Simulation summary

DFT-LDA run on PtO₂, 2D form, in the unit cell of SnO₂ finished: IP = 7.06 eV
r²SCAN+rVV10 run on monoclinic C₉H₁₁Cl₂NO₂ (No. 12) finished: stiffness matrix element C46 = 0.9 GPa